Simulation summary

DFT (r2SCAN) gives FeIrS$_4$ [P2$_1$/c, no. 14] a Fe-site μ$_{spin}$ magnitude (incl. SOC) of 0.32 μB and a net spin moment μ$_S$ from a spin-orbit calculation of 0.38 μB per formula unit.
DFT (r2SCAN) predicts that Au$_6$CrPd$_2$ [C2/m, no. 12] has a Cr-site μ$_{spin}$ magnitude (incl. SOC) of 3.68 μB.
r2SCAN+rVV10 gives HfPu$_2$Se$_6$Tl$_3$ [C2/m, no. 12] a Pu-site μ$_{spin}$ magnitude (incl. SOC) of 4.84 μB and a net spin moment μ$_S$ from a spin-orbit calculation of 10.65 μB per formula unit.
DFT (r2SCAN) gives B$_2$CrW [Amm2, no. 38] a Cr-site μ$_{spin}$ magnitude (incl. SOC) of 1.51 μB.
r2SCAN+U predicts that AmMoO$_6$Sr$_2$ [P2$_1$/c, no. 14] has an Am-site μ$_{spin}$ magnitude (incl. SOC) of 4.93 μB, a Mo-site μ$_{spin}$ magnitude (incl. SOC) of 0.76 μB and a net spin moment μ$_S$ from a spin-orbit calculation of 6.82 μB per formula unit.
r2SCAN+rVV10 predicts that CrTa2Se6 [C2/m] has a Cr-site μ$_{spin}$ magnitude (incl. SOC) of 2.71 μB and a net spin moment μ$_S$ from a spin-orbit calculation of 2.63 μB per formula unit.
r2SCAN+U gives F$_6$NiTl$_2$Zn [P4/mmm, no. 123] a Ni-site μ$_{spin}$ magnitude (incl. SOC) of 1.76 μB.
DFT (r2SCAN) gives HfVB4 [Immm] a V-site μ$_{spin}$ magnitude (incl. SOC) of 0.73 μB and a net spin moment μ$_S$ from a spin-orbit calculation of 0.74 μB per formula unit.
DFT (r2SCAN) gives C$_3$U$_2$W$_2$ [C2/m, no. 12] a U-site μ$_{spin}$ magnitude (incl. SOC) of 1.23 μB.
r2SCAN+rVV10 gives monoclinic Rb$_2$KEuI$_6$ [C2/m, No. 12] a Eu-site μ$_{spin}$ magnitude (incl. SOC) of 6.43 μB and a net spin moment μ$_S$ from a spin-orbit calculation of 6.06 μB per formula unit.
r2SCAN+rVV10 gives Br$_5$PuSn [P2$_1$/m, no. 11] a Pu-site μ$_{spin}$ magnitude (incl. SOC) of 4.62 μB and a net spin moment μ$_S$ from a spin-orbit calculation of 4.85 μB per formula unit.
DFT (r2SCAN) gives Pd3Pt5 [R-3m] a Pd-site μ$_{spin}$ magnitude (incl. SOC) of 0.00 μB, a Pt-site μ$_{spin}$ magnitude (incl. SOC) of 0.00 μB and a net spin moment μ$_S$ from a spin-orbit calculation of 0.00 μB per formula unit.
DFT (r2SCAN) predicts that Li$_6$Np$_2$O$_7$ [P$\bar{1}$, no. 2] has a Np-site μ$_{spin}$ magnitude (incl. SOC) of 2.39 μB.
r2SCAN+rVV10 gives YCmSe$_3$ [Cmcm, no. 63] an abs(m$_s$) on Cm (SOC) of 6.60 μB.
DFT (r2SCAN) gives FeLi$_4$NbO$_{12}$Po$_2$ [P1, no. 1] a Fe-site μ$_{spin}$ magnitude (incl. SOC) of 3.65 μB.
r2SCAN+rVV10 gives GaMo$_4$Te$_8$ [F$\bar{4}$3m, no. 216] a Mo-site μ$_{spin}$ magnitude (incl. SOC) of 0.21 μB and a net spin moment μ$_S$ from a spin-orbit calculation of 0.98 μB per formula unit.